First-principles data

* ZnAsS [Pmn21]: r²SCAN unit cell volume (6 atoms) 113.4 Å³
* CGe3 [P-4m2, #115]: LAK unit cell volume (4 atoms) 71.46 Å³, volume per atom 17.87 Å³